First-principles data

Formula & Symmetry & Method & Result \\
\hline
MnSnMoO₆ & P4₂nm, No. 102 & r2SCAN+U & electric field gradient Vzz at Mn 5.79 ×10²¹ V/m²; asymmetry parameter of the electric field gradient at Mn 0.06; Mn quadrupolar coupling constant CQ (absolute value) 46.2 MHz; highest-frequency Mn NQR line 13.8 MHz; electric field gradient Vzz at Sn -8.92 ×10²¹ V/m²; asymmetry parameter of the electric field gradient at Sn 0.93 \\
LaMg6In2 & P4/mmm & r2SCAN & electric field gradient Vzz at La 5.35 ×10²¹ V/m²; asymmetry parameter of the electric field gradient at La 0.00; La quadrupolar coupling constant CQ (absolute value) 26.6 MHz; highest-frequency La NQR line 5.71 MHz; electric field gradient Vzz at In 6.14 ×10²¹ V/m²; asymmetry parameter of the electric field gradient at In 0.00 \\
Co₂Pd₂O₇ & Fd3̄m, No. 227 & r2SCAN+U & electric field gradient Vzz at Co -2.91 ×10²¹ V/m²; asymmetry parameter of the electric field gradient at Co 0.00; Co quadrupolar coupling constant CQ (absolute value) 29.5 MHz; highest-frequency Co NQR line 6.33 MHz \\
Zr₄Zn₂C & Fd3̄m, No. 227 & r2SCAN & electric field gradient Vzz at Zn 3.61 ×10²¹ V/m²; asymmetry parameter of the electric field gradient at Zn 0.00; Zn quadrupolar coupling constant CQ (absolute value) 10.6 MHz; highest-frequency Zn NQR line 3.19 MHz; electric field gradient Vzz at C -0.04 ×10²¹ V/m²; asymmetry parameter of the electric field gradient at C 0.00 \\